Calculations on Fr2NaCmBr6 (Fm-3m, No. 225) with r2SCAN+rVV10 shifted to the HSE06 gap yield a photon energy hν at the 10 per micron onset of direct absorption of 6.25 eV, an α_direct at λ = 589 nm of 0.00 per μm and an ideal solar cell efficiency η (thickness L = 0.5 μm, direct absorption) of 0.0 %. Calculations on Pd4Ag4Au (I4/mmm, No. 139) with r²SCAN yield a lightness in the CIE L*a*b* color space of 81, a CIE 1976 a* coordinate of 0.00, a CIELAB b* of 5 and a CIELAB chroma of 5. Calculations on laurionite-type Pb(OH)Br with r²SCAN yield a specific heat at constant volume at 298 K of 0.259 kJ/(kg K). With r²SCAN, we obtain for MnGaAl3 (R-3m, No. 166) an incompressibility of 83 GPa. With HSE06, we obtain for trigonal Mn3B7O13F boracite a max abs(m) in Mn atomic spheres of 4.24 Bohr magnetons. With r2SCAN+rVV10, we obtain for ZrO2(001) (tetragonal zirconia structure) covered by Cu(111) an equilibrium interfacial distance d_0 of 1.94 angstrom. With r²SCAN, we obtain for CsTb7Ni4Cu12Si14Sb2 (P4mm) a formation enthalpy of -0.65 eV atom⁻¹. Calculations on SrMg2InGe (I4mm, No. 107) (1.5 GPa) with PET-OMat-S (machine-learned potential) yield a volume per atom of 25.2 Å3/atom. Calculations on RuIr5Ga4 (P4/mmm, No. 123) with r²SCAN yield a ħω_p (intraband, unscreened) of 5.46 eV, a lowest principal unscreened plasma frequency of 5.36 eV, a plasmonic quality factor −ε_1/ε_2 at 633 nm of 0.35, a total solar absorptance of an opaque surface of 34 %, a T_vis of a 10 nm film of 26 % and a width of the energy range where the principal components of Re ε differ in sign of 0.00 eV. With HSE06, we obtain for a neutral tin-site vacancy (10-fold site) in Ni3Sn4 (R-3m, No. 166) (28-site supercell, μ_Sn at the Sn-rich limit) (remark: doubtful: it includes the strain energy of another functional's geometry) an E_form of 1.59 eV. With HSE06 with spin–orbit coupling, we obtain for Ba3Ag2Te4 (C2/m, No. 12) a Seebeck coefficient S (undoped, DOS scattering, 900 K) of -350 uV/K. Calculations on BaBi2O5 (Cmcm) with r2SCAN with spin–orbit coupling (remark: The undoped crystal's own electrons and holes change the coefficient by 10 μV/K or more up to 10²⁰ per cm³ at 300 K, up to 10²¹ at 600 K and up to 10²¹ at 900 K, and the second set's often at heavier doping and lower temperature too. Those values, of which some even have their sign reversed, hang on the overlap, and on giving electrons and holes the same relaxation time. r2SCAN can close a real gap. HSE06 gives these bands no gap) yield an undoped conductivity σ along lattice vector c divided by scattering time τ at 300 K of 15 ×10¹⁸ per Ω m s, an undoped conductivity σ along lattice vector c divided by scattering time τ at 600 K of 26 ×10¹⁸ per Ω m s and an undoped conductivity σ along lattice vector c divided by scattering time τ at 900 K of 37 ×10¹⁸ per Ω m s. With r2SCAN+rVV10, we obtain for C16H24N6O8 (P-1, No. 2) a modulus of rigidity (G) of 9.8 GPa, an E of 26.4 GPa, a Poisson coefficient of 0.35, a density of 1.58 g/cm^3, a modulus of hydrostatic compression of 19.0 GPa and a universal anisotropy of 11. With r2SCAN with spin–orbit coupling, we obtain for mobile electrons in MgSiAsP (I212121, No. 24) a 600 K Seebeck coefficient when doped to 1e+18 carriers per cubic centimeter of -471 uV/K, a 600 K Seebeck coefficient when doped to 1e+19 carriers per cubic centimeter of -280 uV/K and a 600 K Seebeck coefficient when doped to 1e+20 carriers per cubic centimeter of -137 uV/K. Calculations on GaSnO2 (R-3m, No. 166) with r²SCAN yield a ħω_p (intraband, unscreened) of 6.68 eV, a lowest principal unscreened plasma frequency of 1.60 eV, a lowest bulk plasmon energy of 12.80 eV, a plasmonic quality factor −ε_1/ε_2 at 633 nm of 6.1 and a total solar absorptance of an opaque surface of 34 %. With r²SCAN, we obtain for La5Mg4In4 (I4/m, No. 87) an electronic DOS at the Fermi energy of 0.62 per eV per atom.